DFT results

We ran PET-OMat-S (machine-learned potential) on SrMg2As2 (space group P-3m1) and found that its unit cell volume is 127.7 Å³ and its number of atoms in the cell is 5. We ran DFT (PBEsol) on Ir4Ru (space group R-3m) and found that its unit cell volume (hexagonal axes, Z = 3) is 208.6 Å³. When ordered In0.5Ga0.5Bi (space group P3m1) is calculated with DFT (PBEsol), the unit cell volume is 139.0 Å³ and the number of atoms in the cell is 4. We ran r2SCAN meta-GGA on NbTiSi (space group Fmmm) and found that its unit cell volume is 381.1 Å³, its number of atoms in the cell is 24 and its volume per atom is 15.88 Å³.